{"formula": "Co5MnSe8", "sg": "F-43m", "xc": "r2SCAN meta-GGA", "highest phonon frequency [cm-1]": 291, "highest longitudinal phonon frequency at gamma [cm-1]": 289, "mean phonon frequency [cm-1]": 194, "Debye temperature of the mean phonon frequency [K]": 372, "widest phonon gap [cm-1]": 11, "zero point energy [meV/atom]": 36.1}
{"formula": "zinc monosulfide", "sg": "P63mc", "xc": "DFT (PBEsol)", "lowest optical phonon at the zone centre (negative if imaginary) [cm⁻¹]": 17.60, "mean electronic relative permittivity": 6.088, "long-wavelength refractive index (mean over directions)": 2.467, "birefringence (extraordinary less ordinary index)": 0.002, "experiment": "ZnS (wurtzite, P63mc): size of the birefringence 0.004 (single crystal, at 1400 nm); ZnS (zincblende, F-43m): electronic permittivity 5.35, refractive index 2.36 (single crystal, n0)"}
{"formula": "Ni3Pd2Cu", "sg": "P4/mmm", "case": "(001) surface", "xc": "r2SCAN meta-GGA", "surface energy [J/m²]": 1.77}
{"formula": "YWN3", "sg": "Pmc21", "xc": "HSE06 hybrid DFT", "electronic permittivity": 7.58, "refractive index": 2.75, "birefringence": 0.234, "reflectance below the gap": 0.218, "electronic polarisability [Å³ per formula unit]": 10.6}
{"formula": "C18H15AgN4O4", "sg": "P-1", "case": "electrons", "xc": "HSE06+SOC", "remark": "The electrons are so heavy that they may hop rather than move in bands, which the calculation assumes", "highest power factor over relaxation time (300 K) [×10¹⁰ W/(m K² s)]": 5.0, "highest power factor over relaxation time (600 K) [×10¹⁰ W/(m K² s)]": 4.2, "highest power factor over relaxation time (900 K) [×10¹⁰ W/(m K² s)]": 4.8}
{"formula": "RbReCl6", "sg": "R-3", "xc": "optB88-vdW", "density of states within about 0.2 eV of the Fermi level [states/eV per atom]": 0.604, "spin polarisation near the Fermi level [%]": 99.99, "largest spin moment on one atom [μB]": 1.536}
{"formula": "Zr6AgBi", "sg": "Fmmm", "xc": "r2SCAN meta-GGA", "field gradient Vzz (Ag) [×10²¹ V/m²]": 11.4, "field gradient's asymmetry (Ag)": 0.66, "field gradient Vzz (Bi) [×10²¹ V/m²]": -19.4, "field gradient's asymmetry (Bi)": 0.62, "quadrupole coupling size (Bi) [MHz]": 198, "highest NQR line (Bi) [MHz]": 32.0}
{"formula": "luzonite-type In3GaAs4", "sg": "P-43m", "case": "Mg_Ga center, in the growth that favours it most", "xc": "r2SCAN+rVV10 with HSE06 band edges", "formation energy with Fermi level at valence band top (charge 0) [eV]": 0.66, "formation energy with Fermi level at valence band top (charge -1) [eV]": 0.69}
{"formula": "NbMnIrGa", "sg": "F-43m", "xc": "r2SCAN meta-GGA", "interband ε2 (3 eV)": 22, "interband ε2 (5 eV)": 14}
{"formula": "Mg2CoAl3", "sg": "P63/mmc", "xc": "r2SCAN meta-GGA", "resistivity at 300 K [μΩ cm]": 26.4}
{"formula": "Na2UBr6", "sg": "P-3m1", "xc": "r2SCAN+U", "electrons per atom (filled shells, U 6d)": 2.2, "electrons per atom (filled shells, U 5f)": 2.8, "band centre from the valence band top (filled shells, U 5f) [eV]": -0.66, "electrons per atom (filled shells, Br 4p)": 5.4, "band centre from the valence band top (filled shells, Br 4p) [eV]": -1.70}
{"formula": "CuCoSe6", "sg": "P-1", "xc": "r2SCAN meta-GGA", "resistivity times mean free path along worst axis [×10⁻¹⁶ Ω m²]": 719}
{"formula": "FeGaGe", "sg": "Fddd", "xc": "r2SCAN meta-GGA", "elastic constant (C44) [GPa]": 64.0, "elastic constant (C55) [GPa]": 79.2, "elastic constant (C66) [GPa]": 71.3}
{"formula": "Ga2TiF8", "sg": "C2/m", "xc": "r2SCAN+U", "static permittivity": 13.0}
{"formula": "HoNiSn", "sg": "P-62m", "xc": "r2SCAN meta-GGA", "electrons per atom (filled shells, Ho 5d)": 2.3, "band centre from the Fermi level (filled shells, Ho 5d) [eV]": -2.41, "electrons per atom (filled shells, Ni 3d)": 8.9, "band centre from the Fermi level (filled shells, Ni 3d) [eV]": -1.86, "electrons per atom (filled shells, Sn 5s)": 1.3, "band centre from the Fermi level (filled shells, Sn 5s) [eV]": -7.94}
{"formula": "sulvanite Cu3NbTe4", "sg": "P-43m", "case": "temperature: 600, bands: hse06, carriers: holes, doping: 19", "xc": "perturbation theory (r2SCAN)", "electronic permittivity, as AMSET was given it": 9.0}